Simulation summary

TaMoC (P4/nmm)
functional: r2SCAN meta-GGA
absorption of a small sphere in water (400 to 700 nm): 14 μm²/μm³
absorption of a small sphere in water (700 to 1350 nm): 5.4 μm²/μm³

Sc5RhCu4 (P4/mmm)
functional: r2SCAN meta-GGA
absorption of a small sphere in water (400 to 700 nm): 25 μm²/μm³
absorption of a small sphere in water (700 to 1350 nm): 8.2 μm²/μm³